Simulation summary

compound; symmetry; functional; result
SnAg3Pd4; I4/mmm, No. 139; r2SCAN meta-GGA; electronic density of states N(E_F) with SO coupling 0.29 per eV per atom
IrSe2; C2/m; r2SCAN meta-GGA; electronic density of states N(E_F) with SO coupling 0.23 per eV per atom
OsPb2NaO6; P21/c, No. 14; r2SCAN meta-GGA; electronic density of states N(E_F) with SO coupling 0.31 per eV per atom
Zn3Cu2Hf; P63/mmc, No. 194; r2SCAN meta-GGA; "electronic density of states N(E_F) with SO coupling 0.36 per eV per atom; atomisation energy per atom including spin-orbit effects 3.20 eV atom⁻¹"
Cu2BiBa2S5; C2/m, No. 12; r2SCAN meta-GGA; electronic density of states N(E_F) with SO coupling 0.45 per eV per atom
Au2Pt; R-3m, No. 166; r2SCAN meta-GGA; electronic density of states N(E_F) with SO coupling 0.42 per eV per atom
BiCu2Sc5; I4/mcm, No. 140; r2SCAN meta-GGA; electronic density of states N(E_F) with SO coupling 1.04 per eV per atom
Au2HfSc; P4/mmm, No. 123; r2SCAN meta-GGA; electronic density of states N(E_F) with SO coupling 0.86 per eV per atom
Pd6PtAu; C2/m; r2SCAN meta-GGA; electronic density of states N(E_F) with SO coupling 1.46 per eV per atom
AuPd3Am2Si4; P-4m2, No. 115; r2SCAN meta-GGA; electronic density of states N(E_F) with SO coupling 0.79 per eV per atom
Pt3ZrSc2; Cmmm, No. 65; r2SCAN meta-GGA; "electronic density of states N(E_F) with SO coupling 0.68 per eV per atom; atomisation energy per atom including spin-orbit effects 6.01 eV atom⁻¹"
InAu4Y; P4/mmm, No. 123; r2SCAN meta-GGA; electronic density of states N(E_F) with SO coupling 0.36 per eV per atom